Calculations on Zn₃GaO₄ in I4̄2m with r²SCAN yield a magnetic moment per formula unit of 0.00 μB. With optB86b-vdW, we obtain for LiAu(OH)₂ in Pccm a total magnetic moment per formula unit of 0.00 μB. With r²SCAN, we obtain for NaBa₃OsO₆ in R3̄c a total magnetic moment of 0.00 μB/formula unit. With r²SCAN, we obtain for Sc₂Fe₃Ga₄ in Fmmm a magnetic moment of 5.17 μB per formula unit. With r²SCAN, we obtain for CrIr₂Sn in Fm3̄m (remark: another spin order may be lower) a total magnetic moment per formula unit of 4.03 μB. Calculations on cubic GeTe in Fm-3m with r²SCAN yield a total spin moment of 0.00 μB per formula unit. Calculations on RuAs in Pnma with r²SCAN yield a total magnetic moment of 0.00 μB per formula unit. Calculations on ThCr2Si2 in I4/mmm with r²SCAN yield a total magnetic moment per formula unit of 0.00 μB. Calculations on Ti₃GaC in Pm3̄m with r²SCAN yield a total magnetic moment of 0.00 μB per formula unit. Calculations on Sr3NiSb2O9 in P-3m1 with PBEsol (remark: another spin order may be lower) yield a magnetic moment per formula unit of 2.01 μB. With r²SCAN+rVV10, we obtain for ThCr2Ge2C in P4/mmm a total spin moment per formula unit of 0.00 μB. With MN15-L, we obtain for Na3Li3Zn2NiO6 in P31m (remark: another spin order may be lower) a net moment of 2.00 μB/formula unit. With r²SCAN+rVV10, we obtain for barium bromoiodide in Pnma a magnetic moment of 0.00 μB per formula unit. Calculations on YV₂O₆ in C2 with PBE+U (remark: another spin order may be lower) yield a net magnetic moment of 1.00 μB per formula unit. With r²SCAN, we obtain for MoIrCo3Ni3 in P-4m2 (remark: another spin order may be lower) a total magnetic moment per formula unit of 6.98 μB. Calculations on Lu2PtHg in Fm-3m with r²SCAN yield a net magnetic moment of 0.00 μB per formula unit.